First-principles data

TaMo4 [I4/mmm] by r2SCAN meta-GGA → unit-cell volume (10 atoms) 160.7 Å³
ordered Ge0.25Si0.75 [P3m1] by DFT (PBE) → unit-cell volume (4 atoms) 85.03 Å³, volume per atom 21.26 Å³